Computed values

(100) Ru$_3$W surface (Pmmn), terminated by Ru3W over Ru3W / r2SCAN / Δz of surface W (positive away from the slab center) -0.14 Å / Δz of surface Ru (positive away from the slab center) -0.06 Å
(100) InPt$_4$Ce surface (F$\bar{4}$3m), terminated by a half layer of Ce over 2 Pt / r2SCAN / Δz of surface Ce (positive away from the slab center) -0.38 Å
(101) BiSr$_2$ surface (I4/mmm), terminated by a half layer of Sr over Sr and Bi / r2SCAN+rVV10 / Δz of surface Sr (positive away from the slab center) 0.39 Å
(100) ordered Rb$_{0.5}$Li$_{0.5}$Br surface (Cmcm), terminated by RbLiBr$_2$ over RbLiBr$_2$ / r2SCAN+rVV10 / Δz of surface Br (positive away from the slab center) 0.07 Å / Δz of surface Li (positive away from the slab center) -0.59 Å / Δz of surface Rb (positive away from the slab center) -0.05 Å
(001) ordered In$_{0.5}$Al$_{0.5}$Sb surface (P$\bar{4}$m2), terminated by a half layer of In over Sb / r2SCAN+rVV10 / Δz of surface In (positive away from the slab center) -1.38 Å
(010) La$_5$Ge$_2$C$_2$ surface (Pbam), terminated by La over Ge / r2SCAN / Δz of surface La (positive away from the slab center) -0.10 Å
(10$\bar{1}$1) Bi$_2$AuPd surface (P$\bar{3}$m1), terminated by a half layer of Pd over Bi / r2SCAN / Δz of surface Pd (positive away from the slab center) -0.62 Å
(102) Cu$_3$Ag$_4$F$_{10}$ surface (I4/mmm), terminated by CuF$_2$ over AgF, AgF, CuF$_2$ and AgF / r2SCAN / Δz of surface Cu (positive away from the slab center) -0.61 Å
(001) Al$_2$EuGe surface (Pnma), terminated by Al over EuGe / r2SCAN / Δz of surface Al (positive away from the slab center) -0.09 Å
(10$\bar{1}$) WYN$_3$ surface (P2$_1$/m), terminated by N over Y / r2SCAN / Δz of surface N (positive away from the slab center) -0.13 Å
(100) InPdMg$_2$ surface (P4/mmm), terminated by a half layer of Mg over PdIn / r2SCAN / Δz of surface Mg (positive away from the slab center) -0.22 Å
La11V4O26 (P-1), (010) surface, ending in O over O and O / r2SCAN / Δz of surface O (positive away from the slab center) -0.49 Å
Mg4Te3S (Pmn21), (010) surface, ending in Mg over Te / r2SCAN+rVV10 / Δz of surface Mg (positive away from the slab center) -0.65 Å
(101) ordered Zr$_{1.5}$Ti$_{0.5}$Bi surface (Immm), terminated by a half layer of Ti over Zr / r2SCAN / Δz of surface Ti (positive away from the slab center) -0.15 Å
(001) NbZr$_4$C$_5$ surface (I4/mmm), terminated by ZrC over ZrC and NbC / r2SCAN / Δz of surface C (positive away from the slab center) -0.01 Å / Δz of surface Zr (positive away from the slab center) -0.10 Å
(20$\bar{1}$) TiCr$_2$Te$_6$ surface (C2/m), terminated by 2 Te over Te / r2SCAN+rVV10 / Δz of surface Te (positive away from the slab center) 0.04 Å